Formula  Space group  Theory  Result
Rb6OTe2  P-3m1  r²SCAN+rVV10  isochoric heat capacity (50 K) 144.0 J/(mol K); isochoric heat capacity (100 K) 190.8 J/(mol K); isochoric heat capacity (200 K) 214.2 J/(mol K); isochoric heat capacity (298 K) 219.6 J/(mol K); isochoric heat capacity (600 K) 223.2 J/(mol K); isochoric heat capacity (1000 K) 224.1 J/(mol K)
ScMg₂Pt₂ intermetallic  Pmmn  r2SCAN  energy above hull 77 meV/atom; cohesive energy 4.66 eV/atom; states at Fermi level 0.44 per eV per atom; unenhanced Sommerfeld coefficient 5.15 mJ/(mol K²); density 8.37 g/cm³; formation energy with spin-orbit coupling -0.867 eV/atom
NiRh₄Ga₅ intermetallic  P4/mmm  r2SCAN  energy above hull 18 meV/atom; cohesive energy 4.71 eV/atom; states at Fermi level 0.41 per eV per atom; unenhanced Sommerfeld coefficient 9.6 mJ/(mol K²); density 10.28 g/cm³
tin titanium telluride (Sn₂TiTe₆)  P3̄1m  PBEsol+DMFT  electronic heat capacity coefficient γ 20.322 mJ/(mol K²)
Pa2AsN2  P-3m1  r2SCAN  energy above hull 0.0 meV/atom; cohesive energy 6.89 eV/atom; states at Fermi level 0.36 per eV per atom; unenhanced Sommerfeld coefficient 4.25 mJ/(mol K²); density 10.49 g/cm³; formation energy with spin-orbit coupling -1.875 eV/atom
LuNiGa₂ intermetallic  Cmcm  r2SCAN  energy above hull 0.0 meV/atom; cohesive energy 4.35 eV/atom; states at Fermi level 0.33 per eV per atom; unenhanced Sommerfeld coefficient 3.12 mJ/(mol K²); density 9.55 g/cm³
RhAg2Zn4  I4/mmm  PBEsol+DMFT  electronic heat capacity coefficient γ 5.859 mJ/(mol K²)
Mg2PdZn3  R-3m  r2SCAN  energy above hull 0.0 meV/atom; cohesive energy 2.40 eV/atom; states at Fermi level 0.27 per eV per atom; unenhanced Sommerfeld coefficient 3.78 mJ/(mol K²); density 6.09 g/cm³